First-principles data

When Cs4CeSm3S8 in R-3m is calculated with r2SCAN+rVV10, the net magnetisation (Sm-4f moments not included) is 1 μB per formula unit and the magnetization excluding the Sm 4f moments is 0.024 T.